{"compound": "Hf2FePdSb2", "space_group": "I-42d, tetragonal", "method": "r²SCAN with spin–orbit coupling", "remark": "The undoped crystal's own electrons and holes change the coefficient by 10 μV/K or more up to 10¹⁹ per cm³ at 900 K, and the second set's often at heavier doping and lower temperature too. Those values hang on the gap, and on giving electrons and holes the same relaxation time. HSE06 gives these bands a gap of 1.20 eV", "undoped Seebeck coefficient (a, 600 K) [μV/K]": -97, "undoped Seebeck coefficient (a, 900 K) [μV/K]": -88, "undoped Seebeck coefficient (c, 600 K) [μV/K]": -572, "undoped Seebeck coefficient (c, 900 K) [μV/K]": -422}
{"compound": "BaRh2Si9", "space_group": "C2/c", "method": "r²SCAN with spin–orbit coupling", "remark": "The undoped crystal's own electrons and holes change the coefficient by 10 μV/K or more up to 10¹⁹ per cm³ at 300 K, up to 10²⁰ at 600 K and up to 10²⁰ at 900 K, and the second set's often at heavier doping and lower temperature too. Those values hang on the gap, and on giving electrons and holes the same relaxation time. HSE06 gives these bands a gap of 0.33 eV", "undoped Seebeck coefficient (third, 300 K) [μV/K]": 87, "undoped Seebeck coefficient (third, 600 K) [μV/K]": -1, "undoped Seebeck coefficient (third, 900 K) [μV/K]": -28}
{"compound": "ThGeS", "space_group": "I4/mmm, tetragonal", "method": "HSE06 with spin–orbit coupling", "undoped Seebeck coefficient (300 K) [μV/K]": 34, "undoped Seebeck coefficient (600 K) [μV/K]": 55, "undoped Seebeck coefficient (900 K) [μV/K]": 57}
{"compound": "AgCuCdSiSe4", "space_group": "I-4, tetragonal", "method": "HSE06 with spin–orbit coupling", "undoped Seebeck coefficient (900 K) [μV/K]": -529}